Calculated properties

r2SCAN meta-GGA gives Y2Al2Ge3 (C2/m) a magnetic moment of 0.00 μB/atom. DFT (PBEsol) predicts that Hg2AgSb (Amm2) has a density of states within about 0.2 eV of the Fermi level of 0.154 states/eV per atom and a mean Fermi velocity of 8.052 10⁵ m/s.